DFT results

We ran HSE06+D3 on CdSnI4 (space group No. 166) and found that its magnetic moment is 0.00 μB/formula unit. When CaPtCd (space group No. 62) is calculated with r²SCAN, the magnetic moment is 0.00 μB/formula unit. We ran r2SCAN+rVV10 on Lu2BiO2 (space group No. 38) and found that its magnetic moment is 0.00 μB/formula unit. When CoRuAg3Cu3 (space group P2/m) is calculated with r²SCAN (remark: another spin order may be lower), the magnetic moment is 2.95 μB/formula unit. We ran r²SCAN on CaMgPt2 (space group No. 225) and found that its magnetic moment is 0.00 μB/formula unit. We ran r²SCAN on Nb7C2 (space group No. 2) and found that its magnetic moment is 0.00 μB/formula unit. When LiAgMn2Cl6 (space group R3) is calculated with r2SCAN+U, the magnetic moment is 0.00 μB/formula unit. When NbCuGa2 (space group No. 123) is calculated with GGA-PBE, the magnetic moment is 0.00 μB/formula unit. We ran r2SCAN+U on NpTa3O10 (space group No. 70) and found that its magnetic moment is 2.00 μB/formula unit. We ran r²SCAN on NaLi3TeO5 (space group No. 2) and found that its magnetic moment is 0.00 μB/formula unit. When MnGeTe4 (space group No. 12) is calculated with r2SCAN+rVV10 (remark: another spin order may be lower), the magnetic moment is 2.61 μB/formula unit. When Fe3AlO6 (space group No. 163) is calculated with r2SCAN+U, the magnetic moment is 5.0 μB/formula unit. When CaLa3C6 (space group No. 161) is calculated with r²SCAN, the magnetic moment is 0.00 μB/formula unit. We ran r²SCAN on Sb7O6F9 (space group No. 39) and found that its magnetic moment is 0.00 μB/formula unit. When MnFe2Pd4Ni5 (space group No. 25) is calculated with vdW-DF-C09 (remark: another spin order may be lower), the magnetic moment is 14.06 μB/formula unit. We ran OFR2 on NbCo4Ag5 (space group No. 123) (remark: another spin order may be lower) and found that its magnetic moment is 7.06 μB/formula unit. We ran r²SCAN on Y2FeSi4 (space group No. 38) and found that its magnetic moment is 0.00 μB/formula unit. When IrPdP6 (space group No. 12) is calculated with r²SCAN, the magnetic moment is 0.00 μB/formula unit. We ran r2SCAN+rVV10 on KLuTe2 (space group No. 166) and found that its magnetic moment is 0.00 μB/formula unit. When schafarzikite-type MgSb2O4 is calculated with r²SCAN, the magnetic moment is 0.00 μB/formula unit. We ran r2SCAN+rVV10 on lithium disilicate (space group No. 37) and found that its magnetic moment is 0.00 μB/formula unit. We ran r²SCAN on KB4C2N3 (space group No. 38) and found that its magnetic moment is 0.00 μB/formula unit. When Cd3I5 (space group P-3m1) is calculated with r2SCAN+rVV10, the magnetic moment is 0.00 μB/formula unit. We ran r²SCAN on W4B7N7S8 (space group No. 174) and found that its magnetic moment is 0.00 μB/formula unit.